Simulation summary

When MgSn(SO4)3 in R3c is calculated with r²SCAN, the Sn 5s orbital occupancy per atom is 0.6, the Sn 5s-band center vs. VBM (occupied states) is -9.46 eV, the Sn 5p orbital occupancy per atom is 1.0, the Sn 5p-band center vs. VBM (occupied states) is -7.11 eV, the S 3p orbital occupancy per atom is 1.2 and the S 3p-band center vs. VBM (occupied states) is -6.30 eV.

We ran r2SCAN+U+rVV10 on monoclinic Pb2CrCl6 in P2_1/c and found that its Pb 6s orbital occupancy per atom is 2.0, its Pb 6s-band center vs. VBM (occupied states) is -7.35 eV, its Pb 6p orbital occupancy per atom is 1.2, its Cr 3d orbital occupancy per atom is 4.6, its Cr 3d-band center vs. VBM (occupied states) is -1.67 eV and its Cl 3p orbital occupancy per atom is 5.5.